Simulation summary

r2SCAN+rVV10 predicts that Pm-3m LaPb3(110) on Pm-3m NbIr3(110) has a work of separation W_sep of 3.13 J/m2, a shortest interatomic distance across the interface of 2.70 Å and a work function difference (LaPb3 minus NbIr3) of -0.815 eV.
r2SCAN gives Sc6Zr2O (C2/m, #12) a magnitude of C_Q(O) of 0.545 MHz and a max. NQR freq. (O) of 0.145 MHz.